Formula & Symmetry & Theory & Result \\
\hline
Ge4Si3C & P3m1 & r2SCAN & density of states within about 0.2 eV of the Fermi energy 0.057 states/eV per atom \\
Pt2Au & P-3m1 & r²SCAN+SOC & density of states within about 0.2 eV of the Fermi energy 1.024 states/eV per atom; mean magnitude of the group velocity on the Fermi surface 4.127 10⁵ m/s \\